With r²SCAN, we obtain for Hg2PdF6 (P42/mnm) a net magnetic moment of 0.00 μB per formula unit. With r²SCAN, we obtain for Eu2STe (P4/mmm) (remark: another spin order may be lower) a net magnetic moment of 14.00 μB per formula unit. Calculations on Cs2ZnSnSe4 (P2/c) with r²SCAN+rVV10 yield a net magnetic moment of 0.00 μB per formula unit. With PBE+U, we obtain for Cs2CuCrF6 (I4/mmm) a net magnetic moment of 0.00 μB per formula unit. With r²SCAN, we obtain for CoTi2Se4 (C2/m) a net magnetic moment of 0.00 μB per formula unit. With r²SCAN+rVV10, we obtain for NiAs-type NiTe (P63/mmc) (remark: the magnetic order is undecided) a net magnetic moment of 0.00 μB per formula unit. Calculations on HfWRe2N6 (Cmcm) with r²SCAN yield a net magnetic moment of 0.00 μB per formula unit. With GGA-PBEsol, we obtain for Gd3Pd2Rh4In3 (Imm2) (remark: another spin order may be lower) a net magnetic moment of 21.42 μB per formula unit. Calculations on La2Fe5B4 (C2/m) with r²SCAN yield a net magnetic moment of 10.14 μB per formula unit. With r²SCAN+rVV10, we obtain for Ga4Al2Te3S3 (Cm) a net magnetic moment of 0.00 μB per formula unit. Calculations on La2Ru (Fm-3m) with GGA-PBE yield a net magnetic moment of 0.00 μB per formula unit. With r²SCAN, we obtain for Zr2CSb2 (R-3m) a net magnetic moment of 0.00 μB per formula unit. Calculations on Bi2RuLaO6 (R3) with rSCAN (remark: another spin order may be lower) yield a net magnetic moment of 1.0 μB per formula unit. With r²SCAN, we obtain for Na2NiBr4 (Pbam) a net magnetic moment of 0.00 μB per formula unit. Calculations on Ag3PuI2Cl6 (C2/m) with r²SCAN+rVV10 yield a net magnetic moment of 0.00 μB per formula unit. Calculations on Li7Mn4Te8 (P3m1) with r²SCAN (remark: the magnetic order is undecided) yield a net magnetic moment of 19.0 μB per formula unit. Calculations on LiCoSn (F-43m) with GGA-PBE yield a net magnetic moment of 0.00 μB per formula unit. Calculations on SrMoN2 (Pna21) with r²SCAN yield a net magnetic moment of 0.00 μB per formula unit. Calculations on Sc3Ti3Al2Ge2 (P4mm) with GGA-PBE yield a net magnetic moment of 0.00 μB per formula unit. Calculations on CaAl2Si2 (P-3m1) with r²SCAN yield a net magnetic moment of 0.00 μB per formula unit. With rVV10, we obtain for CrSe2 (P-3m1) a net magnetic moment of 2.22 μB per formula unit. Calculations on LiLuTe6 (Pm-3m) with r²SCAN+rVV10 yield a net magnetic moment of 0.00 μB per formula unit. With rMS-RPBEl, we obtain for Ta6Mn4CoPd (I4/mmm) (remark: another spin order may be lower) a net magnetic moment of 1.86 μB per formula unit. Calculations on NaCdSb (Pnma) with optB86b-vdW yield a net magnetic moment of 0.00 μB per formula unit.